Simulation summary

According to r2SCAN and HSE06, Ba2NbF8 in Cm (remark: signs depend on the cell's orientation) has a piezoelectric stress coefficient e$_{31}$ of 0.12 C/m², a piezoelectric stress coefficient e$_{32}$ of 0.10 C/m², a piezoelectric stress coefficient e$_{33}$ of -0.22 C/m² and a piezoelectric stress coefficient e$_{35}$ of 0.04 C/m².

According to r2SCAN+rVV10, SrBr$_2$·6H$_2$O in P321 has a G of 9.7 GPa, an elastic modulus (E) of 25.6 GPa, a lateral contraction ratio ν of 0.32, a theoretical density of 2.52 g/cm^3, a K of 23.0 GPa and a universal anisotropy factor A$_U$ of 0.31. As measured, it has a density of 2.4 g/cm³.

At the r²SCAN level, PdNiLa$_2$ in Amm2 shows a principal component of the electric field gradient at the nickel site of 1.88 ×10²¹ V/m², an asymmetry parameter η of the Ni EFG tensor of 0.76, a magnitude of e²qQ/h at the Ni site of 7.35 MHz, a highest zero-field quadrupole resonance frequency of the Ni nuclei of 4.02 MHz, a principal component of the electric field gradient at the palladium site of 6.82 ×10²¹ V/m² and an asymmetry parameter η of the Pd EFG tensor of 0.86.

At the r2SCAN+SOC level, the (100) surface of TaNb2Ru5 in Pbam (5.4 Å film) shows an electronic DOS in a window of about ±0.2 eV centered on the Fermi energy of 1.057 states/eV per atom.

According to r2SCAN+rVV10, SnMnHgCuSe$_4$ in I-4 has an absolute local spin moment on Mn including SOC of 4.15 μB.

At the HSE06 level, CrAlZr$_6$O$_2$ in Amm2 shows a computed E$_g$ of 0.00 eV.

At the r2SCAN with HSE06 band edges level, a Cd antisite on the S site in Cd$_2$MgS$_3$ in Imm2 (Wyckoff position 2b at (0, 0.5, 0.27), most favourable chemical potential limit for the defect) shows a formation energy in the +3 charge state with the Fermi level at the valence band maximum of -0.98 eV and a formation energy in the +2 charge state with the Fermi level at the valence band maximum of -0.72 eV.

At the r2SCAN+rVV10 level, the (110) face of Sn$_2$CdBeAs$_4$ in I-42m (outermost layer a half-occupied layer of As, subsurface 2 Sn) shows an E$_{vac}$ − E$_F$ of 4.66 eV.

According to r2SCAN+U, MnS$_3$O$_9$ in Cc has a mean combined spin moment of each Mn atom and the polarization it induces of 5 μB.

According to r²SCAN, ordered BaAl$_2$Ge$_{1.5}$Si$_{0.5}$ in P-4m2 has a ρλ figure of merit along the worst transport axis of 103 ×10⁻¹⁶ Ω m².

According to r²SCAN, PbBa$_2$B$_6$O$_{12}$ in R-3c has a mean atomic volume of 13.4 Å³/atom.

According to HISS, SrHfPt2 in P4/mmm has a minimum optical phonon frequency ω$_{min}$ at the Γ point (imaginary modes negative) of 69.59 cm⁻¹.

At the r²SCAN level, SnMgCa$_2$ in Fm-3m shows a NN Ca–Mg separation of 3.33 Å and a NN Ca–Sn separation of 3.33 Å.

According to DD-RSH-CAM, an Er-on-Ta substitution in B-Ta$_2$O$_5$ (remark: further charges may be stable) has a ZPL (e⁻ capture at q = -1) of 3.61 eV, a reorganisation energy λ for electron capture by a centre of charge -1 of 1.81 eV, a mean phonon energy ħω for electron capture at q = -1 of 50 meV, a lower-bound estimate of the Huang–Rhys parameter S for electron trapping in charge state -1 of 35.9, a classical barrier for electron capture by multiphonon emission at a center of charge -1 of 0.45 eV and a free-to-bound emission peak (radiative electron capture, initial q = -1) of 1.80 eV.

At the WC level, Co$_7$Fe in Fm-3m (under biaxial strain of +2% in the (001) plane) shows an electronic DOS in a window of about ±0.2 eV centered on the Fermi energy of 1.088 states/eV per atom, a spin polarisation in the vicinity of the Fermi level of -68.92 %, a maximum atom-resolved spin moment of 2.510 μB, a spin-orbit-induced magnetic anisotropy energy (positive for an easy axis) of 0.013 meV per atom, a magnetocrystalline anisotropy energy per unit volume (positive values favor an easy axis) of 0.193 MJ/m³ and an orbital moment m$_{orb}$ of the most strongly magnetic element of 0.068 μB.

At the r2SCAN+U level, CrSeO$_3$F in P-1 (T = 600 K) shows a cubic anharmonic force as a percentage of the harmonic force at classical thermal displacements of 22, a four-phonon scattering as a percentage of all scattering of heat-carrying phonons of 15 and a wave-like tunneling share of κ$_L$ in percent of 11.

According to PBEsol, SnPdF$_6$ in R-3 (under biaxial strain of +0.75% in the (0001) plane) has a minimum optical phonon frequency ω$_{min}$ at the Γ point (imaginary modes negative) of 50.52 cm⁻¹.

According to PBEsol+DMFT, Zr$_5$NbN$_6$ in P4/mmm has a maximum PM-phase persistent d-shell moment of 0.125 μB, a maximum short-time (τ = 0) d-shell moment of 1.614 μB and a mass enhancement m*/m of 1.040.

According to r2SCAN+rVV10 with HSE06 band edges, an O-on-Bi substitution in BiSr$_4$I$_5$ in C2/m (under the most favorable growth conditions for the defect) has a formation energy in the +1 charge state with the Fermi level at the valence band maximum of 0.64 eV, a formation energy in the 0 charge state with the Fermi level at the valence band maximum of 1.41 eV and a formation energy in the -1 charge state with the Fermi level at the valence band maximum of 3.30 eV.

According to r2SCAN+rVV10, Fm-3m ScSe(100) on Cmce BaSiN2(010) has a shortest interfacial contact distance of 3.36 Å and a dipole-induced potential shift at the interface of 1.60 eV.

At the HSE06+SOC level, p-type carriers in Ti$_2$La$_2$O$_5$Se$_2$ in C2/m shows a (PF/τ)_max (900 K, abs(S) ≥ 100 μV/K) of 12 ×10¹⁰ W/(m K² s).

At the r2SCAN+rVV10 level, Tl5YTe4 in C2/m shows a principal component of the electric field gradient at the yttrium site of 1.03 ×10²¹ V/m² and an asymmetry parameter η of the Y EFG tensor of 0.80.

At the r²SCAN level, AlPS$_4$ in I-4 shows a highest electromechanical coupling k² in the thickness-shear mode of 1.1 %, a maximum clamped-film piezoelectric constant e$_{31}$,f of 0.24 C/m² and a maximum piezoelectric energy-harvesting figure of merit (FOM) of 0.85 GPa.

At the r²SCAN level, LaCuSi2 in Cmcm shows a ρλ figure of merit along the worst transport axis of 27.4 ×10⁻¹⁶ Ω m².

According to r2SCAN+rVV10, Ba2InZrS5 in Cmc21 has a Ba 5p electron count per atom (filled states) of 6.0, an occupied Ba 5p band centre relative to E$_F$ of -14.08 eV, an In 5s electron count per atom (filled states) of 1.0, an occupied In 5s band centre relative to E$_F$ of -8.51 eV, an In 5p electron count per atom (filled states) of 1.6 and a Zr 4d electron count per atom (filled states) of 2.8.

At the PBEsol level, AlFe$_2$ in P-3m1 shows a Drude plasma energy ħω_p in the majority-spin channel of 4.6 eV, a majority-spin density of states at the Fermi level of 0.25 per eV per atom, a majority-spin electron–phonon coupling constant λ of 0.17, an electron–phonon transport coupling constant λ$_{tr}$ for majority-spin carriers of 0.19, a ħω_p (minority spin) of 3.1 eV and a minority-spin density of states at the Fermi level of 0.34 per eV per atom.

At the r²SCAN level, the (0001) face of Zn$_{17}$Ho$_2$ in R-3m (outermost layer 3 Zn, subsurface 3 Zn and 3 Zn and, on the other side, outermost layer Zn, subsurface Ho$_2$Zn$_6$) shows an avg. surface energy γ$_s$ of 1.27 J m-2 and an average isotropic surface stress (positive = tensile) of 1.8 N/m.

According to r2SCAN+rVV10, Ce$_2$NSCl$_2$ in Pmc2$_1$ has a mean atomic volume of 20.3 Å³/atom.

At the r²SCAN level, a neutral vacancy on the O sublattice in Ga$_5$Lu$_3$O$_{12}$ in Ia-3d (O-rich) shows a defect formation energy without geometry optimisation of 5.61 eV and a ΔM$_{tot}$ of 0.0 μB.

At the r2SCAN with HSE06 band edges level, Se on Zn's site in ZnGa2Se4 in P-42m (in the growth that favours it most) shows a formation energy in the +2 charge state with the Fermi level at the valence band maximum of 0.41 eV, a formation energy in the +1 charge state with the Fermi level at the valence band maximum of 0.78 eV, a formation energy in the 0 charge state with the Fermi level at the valence band maximum of 1.51 eV, a formation energy in the -1 charge state with the Fermi level at the valence band maximum of 3.22 eV and a formation energy in the -2 charge state with the Fermi level at the valence band maximum of 5.13 eV.

According to HSE06, a Sb-on-Sn substitution in BaSnP$_2$O$_8$ in C2/m has a (1+/1-) CTL above the VBM of 3.70 eV and a (1+/1-) CTL below the CBM of 2.24 eV.

At the HSE06 level, Ag$_3$ScAs$_2$O$_8$ in C2/m (pressure: 8 GPa) shows a mean atomic volume of 12.6 Å³/atom.